{"compound": "bixbyite In₂O₃", "system": "Ge-Ge pair (Ge_In–Ge_In)", "method": "PBE0", "pairing energy (> 0 is attractive) for Ge_In• + Ge_In• -> (Ge_In-Ge_In)•• [eV]": -0.49}
{"compound": "anatase TiO2", "space_group": "I41/amd", "system": "vacancy of O next to a vacancy of Ti", "method": "HSE06", "remark": "the host may rearrange around v_Ti(0)", "pairing energy (> 0 is attractive) for EF = Ev + Eg/2 [eV]": 1.37}
{"compound": "monoclinic Ga₂O₃", "system": "Be-F pair (Be_Ga–F_O)", "method": "r²SCAN", "pairing energy (> 0 is attractive) for Be_Ga× + F_O• -> (Be_Ga-F_O)• [eV]": 0.52, "pairing energy (> 0 is attractive) for Be_Ga′ + F_O• -> (Be_Ga-F_O)× [eV]": 1.10}
{"compound": "monoclinic HfO2", "space_group": "P21/c", "system": "Ba on Hf's site next to La on Hf's site", "method": "r²SCAN", "remark": "the host may rearrange around Ba_Hf–La_Hf(0); the host may rearrange around Ba_Hf(0)", "pairing energy (> 0 is attractive) for Ba_Hf× + La_Hf× -> (Ba_Hf-La_Hf)× [eV]": 0.40}
{"compound": "h-BN", "system": "B-Mg pair (B_N–Mg_B)", "method": "HSE06", "remark": "B_N–Mg_B(+3) may not be converged; B_N(+1) may not be converged", "pairing energy (> 0 is attractive) for p-type limit, EF = Ev [eV]": 7.87}
{"compound": "bixbyite Y₂O₃", "system": "Ca-Ge pair (Ca_Y–Ge_Y)", "method": "PBE0", "remark": "the host may rearrange around Ca_Y(+1)", "pairing energy (> 0 is attractive) for Ca_Y• + Ge_Y• -> (Ca_Y-Ge_Y)•• [eV]": 0.95}
{"compound": "beta-Si3N4", "space_group": "P63/m", "system": "O on N's site next to a vacancy of N", "method": "HSE06", "remark": "the host may rearrange around O_N(0)", "pairing energy (> 0 is attractive) for O_N× + V_N′ -> (O_N-V_N)′ [eV]": 1.53}
{"compound": "GaAs", "system": "As-Be pair (As_Ga–Be_Ga)", "method": "HSE06", "pairing energy (> 0 is attractive) for p-type limit, EF = Ev [eV]": 0.57, "pairing energy (> 0 is attractive) for EF = Ev + Eg/2 [eV]": 0.38, "pairing energy (> 0 is attractive) for n-type limit, EF = Ec [eV]": 0.07, "pairing energy (> 0 is attractive) for neutral pair from neutral constituents [eV]": 1.17}